First-principles data

Ra2AuInO4 [P4/mmm, no. 123], (110) biaxial strain, ε = +1.5%
functional: HSE06 hybrid DFT
softest optical mode frequency at q = 0 (negative if unstable): 49.89 cm^-1

RuAu [P4/nmm, no. 129], same cell size and shape as NiAu
functional: PET-OMat-S (machine-learned potential)
softest optical mode frequency at q = 0 (negative if unstable): 124.2 cm^-1

GaAl4As5 [I-4m2, no. 119]
functional: PET-OMAD-S (machine-learned potential)
softest optical mode frequency at q = 0 (negative if unstable): 62.54 cm^-1

Cu2HfP2 [P-3m1, no. 164], at a pressure of 2 GPa
functional: r2SCAN meta-GGA
softest optical mode frequency at q = 0 (negative if unstable): 114.3 cm^-1

Ca2O2Cl3 [C2/m, no. 12]
functional: MACE-MPA-0 (machine-learned potential)
remark: doubtful: it relaxed to a cell whose proportions differ from the given one's by over 8%
softest optical mode frequency at q = 0 (negative if unstable): 77.76 cm^-1

GeF4 [I-43m, no. 217], at a pressure of 3 GPa
functional: DFT-LDA
softest optical mode frequency at q = 0 (negative if unstable): 137.8 cm^-1

Hf3BN2 [Immm, no. 71], under biaxial strain of -2.25% in the (001) plane, other dimensions fixed
functional: DFT (PBEsol)
softest optical mode frequency at q = 0 (negative if unstable): 138.5 cm^-1

Mg3ZnSn2O8 [P-3m1, no. 164]
functional: DFT (PBEsol)
softest optical mode frequency at q = 0 (negative if unstable): -54.57 cm^-1
average high-frequency dielectric constant: 4.100
mean long-wavelength refractive index: 2.025

wurtzite GaN [P6_3mc, no. 186], [1-100], [11-20] shear strain component = +4.5%
functional: HISS
softest optical mode frequency at q = 0 (negative if unstable): 149.5 cm^-1

hexagonal close-packed Al, -0.8% [0001] uniaxial strain
functional: DFT-LDA
softest optical mode frequency at q = 0 (negative if unstable): 150.3 cm^-1

Ti3NbC2N2 [Pmm2]
functional: DFT (PBEsol)
softest optical mode frequency at q = 0 (negative if unstable): -52.24 cm^-1

ScPo [P6_3/mmc, no. 194]
functional: HSE06 hybrid DFT
softest optical mode frequency at q = 0 (negative if unstable): 89.68 cm^-1